{"formula": "Ag3SbS4", "sg": "Pmn2_1", "case": "electrons", "xc": "r2SCAN + SOC", "remark": "The undoped crystal's own electrons and holes change the coefficient by 10 μV/K or more up to 10¹⁸ per cm³ at 900 K, and the second set's often at heavier doping and lower temperature too. Those values hang on the gap, and on giving electrons and holes the same relaxation time. r2SCAN usually makes a gap too narrow. HSE06 gives these bands a gap of 1.20 eV", "Seebeck coefficient α for a doping density of 1e+18/cm³ at 300 K [μV K⁻¹]": -236, "Seebeck coefficient α for a doping density of 1e+19/cm³ at 300 K [μV K⁻¹]": -88, "Seebeck coefficient α for a doping density of 1e+20/cm³ at 300 K [μV K⁻¹]": -28}
{"formula": "Sr2Pd4Zn3Ge", "sg": "P-4m2", "xc": "r²SCAN", "ε_2 at 0.5 eV excluding the intraband (Drude) term": 68, "ε_2 at 0.75 eV excluding the intraband (Drude) term": 53, "ε_2 at 1 eV excluding the intraband (Drude) term": 40, "ε_2 at 1.25 eV excluding the intraband (Drude) term": 27, "ε_2 at 1.5 eV excluding the intraband (Drude) term": 20, "ε_2 at 2 eV excluding the intraband (Drude) term": 12}
{"formula": "Ag3NpF8", "sg": "I4/mmm", "xc": "r2SCAN+U", "Ag spin moment magnitude (with SOC) [Bohr magnetons]": 0.18, "Np spin moment magnitude (with SOC) [Bohr magnetons]": 2.36, "total spin mag. moment incl. SO coupling [μB per formula unit]": 1.95}
{"formula": "Hf2Rh2Au", "sg": "P4/mbm", "xc": "r²SCAN", "unscreened plasma energy of the conduction electrons [eV]": 3.51, "unscreened plasma energy (minimum over polarisation directions) [eV]": 2.84, "ħω of the lowest plasmon [eV]": 12.29, "absorptance averaged over the solar spectrum in the opaque limit [%]": 44, "VLT (10 nm film) [%]": 27, "spectral extent of optical hyperbolicity [eV]": 0.00}
{"formula": "HfZrRu2Sb2", "sg": "P-4m2", "case": "+2.4% axial strain along [110] at fixed cross-section", "xc": "LAK", "calculated band-gap energy [eV]": 0.0}
{"formula": "copper cobalt tin selenide (Cu2CoSnSe4)", "sg": "I-42m", "case": "(112) face, 2.5 Se (out of 3 Se) termination above Se", "xc": "r²SCAN", "work function [eV]": 5.8}
{"formula": "Im-3m Ra(110) on F-43m AgI(110)", "xc": "r2SCAN+rVV10 with HSE06 band edges", "remark": "this method failed a lab check: a barrier's change between two metals on one substrate", "Schottky barrier to the conduction band [eV]": 0.59, "Schottky barrier to the valence band [eV]": 1.68}
{"formula": "C11H10O3", "sg": "P2_1", "case": "F-on-O substitution (F_O), Wyckoff site 2a, x = 0.13, y = 0.5, z = 0.02", "xc": "r2SCAN+rVV10 with HSE06 band edges", "zero-phonon energy for electron capture at a centre of charge +1 [eV]": 2.15, "d_FC (electron capture, initial charge state +1) [eV]": 0.32, "average vibrational quantum for electron capture by a centre of charge +1 [meV]": 96, "classical electron capture barrier for charge state +1 [eV]": 2.58, "PL band maximum ħω_max for radiative capture of a CBM electron in charge state +1 [eV]": 1.83, "emission FWHM at 300 K for electron capture in charge state +1 [eV]": 0.42}
{"formula": "NaAgCdSe2", "sg": "P3m1", "xc": "r2SCAN+rVV10", "cell volume per atom [A^3/atom]": 24}
{"formula": "Cu2CdGeTe3S", "sg": "Cm", "case": "Co-on-Cu substitution (Co_Cu), in the growth regime where the defect forms most readily", "xc": "r2SCAN+rVV10 with HSE06 band edges", "remark": "further charges may be stable", "formation energy in the +1 charge state with the Fermi level at the valence band maximum [eV]": 0.39, "formation energy in the 0 charge state with the Fermi level at the valence band maximum [eV]": 0.77, "formation energy in the -1 charge state with the Fermi level at the valence band maximum [eV]": 2.12}
{"formula": "Cs2CaI3Br", "sg": "Immm", "xc": "r2SCAN+rVV10 shifted to the HSE06 gap", "refractive index n along [100] at λ = 589 nm": 1.79, "index of refraction along b at a wavelength of 589 nm": 1.82, "refractive index along the c axis at 589 nm": 1.82}
{"formula": "BaY2Si2O7F2", "sg": "P-1", "xc": "r²SCAN", "root-mean-square displacement of Ba along one axis at 298 K [Å]": 0.084, "root-mean-square displacement of Y along one axis at 298 K [Å]": 0.068, "root-mean-square displacement of Si along one axis at 298 K [Å]": 0.065, "root-mean-square displacement of O along one axis at 298 K [Å]": 0.084, "root-mean-square displacement of F along one axis at 298 K [Å]": 0.111}